| Crystal | Case | Method | Remark | Defect formation energy ΔHD,q (q = +1, EF = EV) [eV] | Defect formation energy ΔHD,q (q = 0, EF = EV) [eV] | Defect formation energy ΔHD,q (q = -1, EF = EV) [eV] |
|---|---|---|---|---|---|---|
| wurtz-stannite CdLi2S4Sn | F_S center, 2a position (0, 0.34, 0.11), optimal growth conditions for forming this defect | r2SCAN with HSE06 band edges | further charges may be stable | -0.19 | 1.83 | 3.74 |